Computed values

CsMnOSe (space group P4/nmm, #129); r2SCAN meta-GGA (remark: not the ground state); magnetic moment 4.0 μB/formula unit
α-AlH3; HSE06 hybrid DFT; net moment 0.00 μB/formula unit
RuCo4 (space group I4/m, #87); BEEF-vdW (remark: another spin order may be lower); magnetic moment 4.45 μB per formula unit
Ca3GeSe2S2 (space group Pmn21, #31); r2SCAN+rVV10; net magnetic moment 0.00 μB/formula unit
hexagonal Rb2GeF6 (space group P63mc, #186); r2SCAN meta-GGA; magnetic moment 0.00 μB/formula unit
thortveitite-type In2Ge2O7 (space group C2/m); r2SCAN meta-GGA; total magnetic moment 0.00 μB/formula unit
Ca2Fe2O5 (space group C2, #5); r2SCAN+U; total magnetic moment 0.00 μB per formula unit
CaPt3 (space group Pm-3m, #221); r2SCAN meta-GGA; total spin moment 0.00 μB/formula unit